Crystal, Space group, Functional, Result
Ba2MnZrO6, Fm-3m, r2SCAN+U, elastic stiffness constant C11 316 GPa; elastic stiffness constant C12 97.2 GPa; elastic stiffness constant C44 112 GPa
hexagonal HfTe, "P-6m2, no. 187", r²SCAN, elastic stiffness constant C11 148 GPa; elastic stiffness constant C12 69.5 GPa; elastic stiffness constant C13 88.0 GPa; elastic stiffness constant C33 205 GPa; elastic stiffness constant C44 108 GPa
Pd6PtAg2, C2/m, r²SCAN, elastic stiffness constant C44 73.8 GPa; elastic stiffness constant C55 38.3 GPa; elastic stiffness constant C66 77.3 GPa; elastic stiffness constant C15 31.9 GPa; elastic stiffness constant C25 4.6 GPa; elastic stiffness constant C35 -21.5 GPa
orthorhombic Sc4NiPt3, "Pmmm, no. 47", r²SCAN, elastic stiffness constant C44 34.4 GPa; elastic stiffness constant C55 55.2 GPa; elastic stiffness constant C66 56.4 GPa